{"formula": "TeSe", "sg": "P1", "case": "selenium-site iodine, 1a site at x = 0.5, y = 0.23, z = 0.68, growth conditions giving the lowest defect formation energy", "xc": "r²SCAN+rVV10 with HSE06 band edges", "defect formation energy at the valence band maximum (q = +1) [eV]": 1.03, "defect formation energy at the valence band maximum (q = -1) [eV]": 2.71}